Computed values

orthorhombic NbPt<sub>2</sub> (space group Immm, orthorhombic), biaxially strained by -0.8% in the (001) plane / PBEsol+DMFT / electronic heat capacity coefficient γ: 3.789 mJ/(mol K²)
monoclinic La<sub>2</sub>NiGe<sub>2</sub> (space group C2/m, monoclinic) / r2SCAN / energy above hull: 54 meV/atom / cohesive energy: 4.85 eV/atom / states at Fermi level: 0.69 per eV per atom / unenhanced Sommerfeld coefficient: 8.10 mJ/(mol K²) / density: 6.97 g/cm³